First-principles data

Within r²SCAN with HSE06 band edges, an O<sub>As</sub> center in ordered TiRhSb<sub>0.5</sub>As<sub>0.5</sub> (Pm) (Wyckoff position 1a (0.25, 0, 0.24)) (remark: further charges may be stable) is found to have a zero-phonon energy for hole capture at a centre of charge -2 of 0.80 eV, a Franck–Condon relaxation energy on hole trapping by the -2 charge state of 0.12 eV, an average vibrational quantum for hole capture by a center of charge -2 of 28 meV, a lower limit on the Huang–Rhys factor for hole capture by a center of charge -2 of 4.2, a classical activation barrier to radiationless hole capture at a centre of charge -2 of 0.99 eV and an emission peak energy for radiative hole capture in charge state -2 of 0.68 eV. Ti3CP (Cmcm) was studied in r2SCAN meta-GGA, where its G-modulus equals 124 GPa, its Young modulus equals 303 GPa, its Poisson's ratio equals 0.23, its density equals 4.75 g/cm^3, its bulk modulus equals 183 GPa and its elastic anisotropy (universal index) equals 0.35.